1. BaPbMgBr6 [P-31c]: r2SCAN+rVV10 field gradient Vzz (Mg) -0.064 ×10²¹ V/m², field gradient's asymmetry (Mg) 0.00, quadrupole coupling size (Mg) 0.307 MHz, highest NQR line (Mg) 0.092 MHz, field gradient Vzz (Br) -12.9 ×10²¹ V/m², field gradient's asymmetry (Br) 0.08
2. orthorhombic ScV<sub>6</sub>Ga<sub>6</sub> [No. 71]: DFT (r2SCAN) field gradient Vzz (Sc) 1.21 ×10²¹ V/m², field gradient's asymmetry (Sc) 0.47, quadrupole coupling size (Sc) 6.43 MHz, highest NQR line (Sc) 1.35 MHz
3. Ti5TaC5 [C2/m]: DFT (r2SCAN) field gradient Vzz (Ta) 3.17 ×10²¹ V/m², field gradient's asymmetry (Ta) 0.18, quadrupole coupling size (Ta) 243 MHz, highest NQR line (Ta) 52.0 MHz
4. cubic Ba<sub>2</sub>AgTaO<sub>6</sub> [No. 225]: DFT (r2SCAN) field gradient Vzz (Ta) -0.33 ×10²¹ V/m², field gradient's asymmetry (Ta) 0.00, quadrupole coupling size (Ta) 25.5 MHz, highest NQR line (Ta) 5.47 MHz, field gradient Vzz (O) 8.30 ×10²¹ V/m², field gradient's asymmetry (O) 0.00
5. tetragonal Sr<sub>2</sub>Pd<sub>4</sub>AuSb<sub>3</sub> [No. 115]: DFT (r2SCAN) field gradient Vzz (Sr) -0.06 ×10²¹ V/m²
6. CsNbSe3 [Cmc21]: r2SCAN+rVV10 field gradient Vzz (Cs) 3.15 ×10²¹ V/m², field gradient's asymmetry (Cs) 0.11, quadrupole coupling size (Cs) 0.262 MHz, highest NQR line (Cs) 0.056 MHz, field gradient Vzz (Nb) -6.26 ×10²¹ V/m², field gradient's asymmetry (Nb) 0.17
7. monoclinic Tl<sub>3</sub>YSb<sub>2</sub>Te<sub>6</sub> [No. 12]: r2SCAN+rVV10 field gradient Vzz (Y) 1.21 ×10²¹ V/m², field gradient's asymmetry (Y) 0.52, field gradient Vzz (Sb) -2.45 ×10²¹ V/m², field gradient's asymmetry (Sb) 0.15, quadrupole coupling size (Sb) 32.1 MHz, highest NQR line (Sb) 9.60 MHz
8. monoclinic Rh<sub>4</sub>Si<sub>3</sub>As [No. 6]: DFT (r2SCAN) field gradient Vzz (As) -9.74 ×10²¹ V/m², field gradient's asymmetry (As) 0.12, quadrupole coupling size (As) 73.2 MHz, highest NQR line (As) 36.7 MHz
9. PuZrAs2 [R-3m]: DFT (r2SCAN) field gradient Vzz (Zr) -2.23 ×10²¹ V/m², field gradient's asymmetry (Zr) 0.00, quadrupole coupling size (Zr) 9.50 MHz, highest NQR line (Zr) 2.85 MHz, field gradient Vzz (As) -0.56 ×10²¹ V/m², field gradient's asymmetry (As) 0.00
10. orthorhombic Ti<sub>3</sub>Mn<sub>2</sub>Al<sub>3</sub> [No. 71]: DFT (r2SCAN) field gradient Vzz (Mn) -1.17 ×10²¹ V/m², field gradient's asymmetry (Mn) 0.42, quadrupole coupling size (Mn) 9.30 MHz, highest NQR line (Mn) 2.70 MHz
11. cubic Rb<sub>2</sub>UPuSe<sub>6</sub> [No. 225]: r2SCAN+rVV10 field gradient Vzz (Rb) 0.19 ×10²¹ V/m², field gradient's asymmetry (Rb) 0.00, quadrupole coupling size (Rb) 0.612 MHz, highest NQR line (Rb) 0.306 MHz, field gradient Vzz (Se) -2.96 ×10²¹ V/m², field gradient's asymmetry (Se) 0.74
12. tetragonal Hf<sub>2</sub>TiPd [No. 123]: DFT (r2SCAN) field gradient Vzz (Hf) 3.09 ×10²¹ V/m², field gradient's asymmetry (Hf) 0.00, quadrupole coupling size (Hf) 252 MHz, highest NQR line (Hf) 54.0 MHz, field gradient Vzz (Ti) 4.58 ×10²¹ V/m², field gradient's asymmetry (Ti) 0.00
13. monoclinic KSbP<sub>2</sub>Se<sub>6</sub> [No. 4]: r2SCAN+rVV10 field gradient Vzz (K) 0.35 ×10²¹ V/m², field gradient's asymmetry (K) 0.54, quadrupole coupling size (K) 0.507 MHz, highest NQR line (K) 0.266 MHz, field gradient Vzz (Sb) -12.7 ×10²¹ V/m², field gradient's asymmetry (Sb) 0.21
14. Ca2CoIr3Ga4 [P-4m2]: DFT (r2SCAN) field gradient Vzz (Ca) 0.96 ×10²¹ V/m², field gradient's asymmetry (Ca) 0.78, quadrupole coupling size (Ca) 0.949 MHz, highest NQR line (Ca) 0.190 MHz, field gradient Vzz (Co) 10.2 ×10²¹ V/m²
15. tetragonal Ba<sub>2</sub>MgAu<sub>3</sub>Zn<sub>4</sub> [No. 115]: DFT (r2SCAN) field gradient Vzz (Ba) 0.48 ×10²¹ V/m², quadrupole coupling size (Ba) 2.72 MHz, highest NQR line (Ba) 1.36 MHz, field gradient Vzz (Mg) -0.73 ×10²¹ V/m², field gradient's asymmetry (Mg) 0.00
16. orthorhombic Ni<sub>2</sub>RhPt<sub>3</sub> [No. 65]: DFT (r2SCAN) field gradient Vzz (Rh) -1.58 ×10²¹ V/m², field gradient's asymmetry (Rh) 0.43